crystal; symmetry; functional; conventional cell volume [Å³]; number of formula units Z
Mn1 Ru1 Ti2; P4/mmm, no. 123; r2SCAN; 56.04; 1